Computed values

rhombohedral Rh$_4$Zn$_3$Sn (No. 166)
functional: r2SCAN meta-GGA
R at λ = 450 nm: 52 %
R at λ = 550 nm: 53 %
R at λ = 633 nm: 52 %
R at λ = 650 nm: 51 %

hexagonal LaPd$_2$Al$_3$ (No. 191)
functional: r2SCAN meta-GGA
L*: 77
a* value: -1
CIE b*: 7
CIE 1976 a,b chroma: 7

CePdGa3 (Cmcm)
functional: r2SCAN meta-GGA
net magnetic moment μ: 0.00 Bohr magnetons per atom

orthorhombic CaIr$_5$Si$_3$ (No. 63)
functional: r2SCAN meta-GGA
net magnetic moment μ: 0.00 Bohr magnetons per atom

trigonal Sn$_3$S$_3$Se$_2$Te (No. 156), -1.6% biaxial strain in the (0001) plane
functional: r2SCAN+D3(BJ)
unit cell dimension a: 3.718 Å
c: 18.83 Å
crystal density: 5.434 g/cc
average nearest-neighbor distance ⟨d$_{NN}$⟩: 2.653 Å
shortest Te–neighbor distance in the first coordination shell: 2.890 Å
longest Te bond length in the first coordination shell: 2.890 Å

chalcopyrite CuGaSe2 (I-42d)
functional: r2SCAN+rVV10
modulus of rigidity (G): 32 GPa
Young's modulus of elasticity: 84 GPa

monoclinic Bi$_2$(SeO$_3$)$_3$ (No. 14), O self-interstitial (O$_{i}$), in the growth that favours it most
functional: r2SCAN with HSE06 band edges
remark: further charges may be stable
defect formation enthalpy with the Fermi energy at midgap: 1.28 eV

monoclinic Ca$_2$CeZrN$_4$ (No. 10)
functional: r2SCAN with spin–orbit coupling
r2SCAN band gap with spin-orbit coupling: 1.08 eV

orthorhombic CaPdSn (No. 62), Sn-119 Mossbauer data
functional: r2SCAN meta-GGA
isomeric shift of Sn referred to CaSnO$_3$ or SnO$_2$: 1.83 mm/s
nuclear quadrupole splitting of Sn: -1.00 mm/s
Sn-site V$_{zz}$: 11.5 ×10²¹ V/m²
η of the EFG at Sn: 0.57

cubic MoMn$_2$Al (No. 225)
functional: DFT (PBEsol)
heat of formation: -0.20 eV/atom

triclinic Cu$_4$O(PO$_4$)$_2$ (No. 2)
functional: r2SCAN meta-GGA
energy above the ground-state hull: 11 meV per atom
crystal binding energy relative to isolated atoms: 4.73 eV/atom
crystal density: 4.51 g/cc

triclinic C$_{11}$H$_8$FNO (No. 2)
functional: r2SCAN+rVV10
per-atom electron population of the occupied C(2p) states: 2.7
centroid of the occupied C 2p PDOS (E$_{VBM}$ = 0): -5.19 eV
per-atom electron population of the occupied H(1s) states: 0.7
centroid of the occupied H 1s PDOS (E$_{VBM}$ = 0): -6.71 eV
per-atom electron population of the occupied O(2p) states: 4.6
centroid of the occupied O 2p PDOS (E$_{VBM}$ = 0): -3.50 eV

tetragonal FeCuN (No. 129), at 8 GPa
functional: DFT (PBEsol)
lowest ω$_{opt}$(Γ) (< 0 if imaginary): 63.83 cm⁻¹

tetragonal Au$_4$Al$_3$ (No. 139)
functional: r2SCAN meta-GGA
a-axis resistivity at room temperature: 16 micro-ohm cm
ρ (I ∥ c) at room temperature: 23 micro-ohm cm

RhAs (Pnma)
functional: DFT-LDA
modulus of rigidity (G): 72 GPa
Young's modulus of elasticity: 192 GPa

orthorhombic Ag$_3$PS$_4$ (No. 31), O substitutional on S (O$_{S}$), site 2a at 0 0.81 0.16, in the growth that favours it most
functional: r2SCAN with HSE06 band edges
E$_f$(q = 0, E$_F$ = E$_{VBM}$): 0.49 eV
E$_f$(q = -1, E$_F$ = E$_{VBM}$): 2.97 eV
E$_f$(q = -2, E$_F$ = E$_{VBM}$): 4.31 eV

orthorhombic FeAl$_3$Si$_2$(110)/orthorhombic Si$_2$N$_2$O(010) interface
functional: r2SCAN+rVV10
remark: this method failed a lab check: work of separation
work per unit area to separate the interface into two free surfaces: 2.70 J/m^2

tetragonal RuPt$_2$ (No. 139)
functional: r2SCAN meta-GGA
R at λ = 450 nm: 73 %
R at λ = 550 nm: 74 %
R at λ = 633 nm: 78 %
R at λ = 650 nm: 78 %

Hf3Zr2Fe2 (C2/m), (100) surface, ending in Hf over Hf and Zr and, on the other side, ending in Hf over Zr
functional: r2SCAN meta-GGA
average surface energy of the two slab faces: 1.80 J/m^2
directionally averaged mean tensile surface stress f: 1.3 N/m

G-phase Ti$_6$Ni$_{16}$Ge$_7$
functional: r2SCAN meta-GGA
second-order elastic constant C$_{11}$: 317 GPa
second-order elastic constant C$_{12}$: 138 GPa
second-order elastic constant C$_{44}$: 92.9 GPa

LaCuSb2 (P4/nmm), neutral Cu vacancy, Cu-rich
functional: r2SCAN+rVV10
formation energy: 0.34 eV

AlZr4N2S (P-6m2)
functional: r2SCAN meta-GGA
remark: metallic, and in good metals electrons carry most of the heat
K/G: 1.69
P-wave velocity V$_P$: 6.98 km/s
transverse acoustic velocity: 4.01 km/s
average elastic wave velocity v$_m$: 4.46 km/s
θ$_D$: 530 K
minimum phonon thermal conductivity: 1.3 W/(m K)

Re(0001)/BiOCl(001) interface
functional: r2SCAN+rVV10
remark: this method failed a lab check: a work of adhesion's change between two substrates
reversible work per unit area to separate the interface into two free surfaces: 0.50 J/m^2
work of adhesion (limited to the metal's work of cohesion): 0.50 J/m^2
Young–Dupré contact angle: 148 deg

ScRh2Al (P4/mmm)
functional: r2SCAN meta-GGA
average volume of scandium atoms by Bader partitioning: 9.2 Å3
average volume of rhodium atoms by Bader partitioning: 21.4 Å3
average volume of aluminum atoms by Bader partitioning: 7.2 Å3